DFT results

compound, space group, theory, states at the Fermi level [per eV per atom]
intermetallic MnNiRhSn, "I-4m2, no. 119", DFT (r2SCAN), 0.36